Calculated properties

A sheet of orthorhombic germanium monosulfide [Pnma, orthorhombic] (layer count 2) was studied in DFT (LDA) (remark: doubtful), where its cleaving energy equals 0.5 J/m². Within PET-OMat-S+D3(BJ) (machine-learned potential), a sheet of indium gallium selenide In2GaSe3 [Cm, monoclinic] (1L) is found to have a cleaving energy of 0.3 J/m².